First-principles data

## BaAg2BS4 (I-42m, no. 121)
r2SCAN meta-GGA results
E above hull: 16 meV/atom
cohesive energy (E_coh): 4.08 eV per atom
DOS at the Fermi level: 0.46 per eV per atom
Sommerfeld constant without mass enhancement: 8.72 mJ/(mol K²)
mass density: 4.96 g/cc

## Ca2Cu7Al (P-4m2, no. 115)
r2SCAN meta-GGA results
E above hull: 105 meV/atom
cohesive energy (E_coh): 3.58 eV per atom
DOS at the Fermi level: 0.41 per eV per atom
Sommerfeld constant without mass enhancement: 9.6 mJ/(mol K²)
mass density: 5.60 g/cc

## Sc6Bi2SbSe3 (C2/m, no. 12)
r2SCAN meta-GGA results
E above hull: 49 meV/atom
cohesive energy (E_coh): 4.58 eV per atom
DOS at the Fermi level: 0.51 per eV per atom
Sommerfeld constant without mass enhancement: 14.5 mJ/(mol K²)
mass density: 6.21 g/cc
DFT+SOC formation energy: -1.336 eV per atom

## Hf2Mn3Al (R-3m)
r2SCAN meta-GGA results
E above hull: 14 meV/atom
cohesive energy (E_coh): 4.61 eV per atom
DOS at the Fermi level: 0.78 per eV per atom
Sommerfeld constant without mass enhancement: 11.10 mJ/(mol K²)
mass density: 9.32 g/cc
DFT+SOC formation energy: -0.281 eV per atom

## alpha-BeH2 (Ibam)
r2SCAN meta-GGA results
50 K vibrational entropy: 0.3 J/(mol K)
100 K vibrational entropy: 3.0 J/(mol K)
200 K vibrational entropy: 11.7 J/(mol K)
298 K vibrational entropy: 21.0 J/(mol K)
600 K vibrational entropy: 47.7 J/(mol K)
1000 K vibrational entropy: 75.9 J/(mol K)
measured: BeH2 (phase not stated): standard entropy 4.2 cal/(mol K) (298 K)

## La2Ni4GaSn3 (P-4m2, no. 115)
r2SCAN meta-GGA results
E above hull: 16 meV/atom
cohesive energy (E_coh): 4.48 eV per atom
DOS at the Fermi level: 0.70 per eV per atom
Sommerfeld constant without mass enhancement: 16.5 mJ/(mol K²)
mass density: 7.93 g/cc
DFT+SOC formation energy: -0.570 eV per atom

## D019 Fe3Sn
r2SCAN meta-GGA results
electronic heat capacity: 1.6 J/(mol K)

## Co6Pt2Ni (C2/m, no. 12)
PBEsol+DMFT results
electronic specific-heat coefficient γ: 142.20 mJ/(mol K²)

## PtAl2 with 6 of 14 Al atoms replaced by Ga
r2SCAN meta-GGA results
(V_compound − V_elements)/V_elements: 3.59 %
formation enthalpy: -0.829 eV/atom
energy relative to the lowest-energy decomposition products: 0.0082 eV/atom

## NiPd5Al6 (Immm, no. 71)
r2SCAN meta-GGA results
E above hull: 42 meV/atom
cohesive energy (E_coh): 4.73 eV per atom
DOS at the Fermi level: 0.32 per eV per atom
Sommerfeld constant without mass enhancement: 8.9 mJ/(mol K²)
mass density: 7.54 g/cc

## AuGeSi (Amm2, no. 38)
r2SCAN meta-GGA results
E above hull: 84 meV/atom
cohesive energy (E_coh): 3.91 eV per atom
DOS at the Fermi level: 0.16 per eV per atom
Sommerfeld constant without mass enhancement: 1.14 mJ/(mol K²)
mass density: 7.68 g/cc
DFT+SOC formation energy: 0.065 eV per atom

## TiPt4In (Cmcm, no. 63)
r2SCAN meta-GGA results
E above hull: 54 meV/atom
cohesive energy (E_coh): 5.74 eV per atom
DOS at the Fermi level: 0.45 per eV per atom
Sommerfeld constant without mass enhancement: 6.42 mJ/(mol K²)
mass density: 15.49 g/cc
DFT+SOC formation energy: -0.746 eV per atom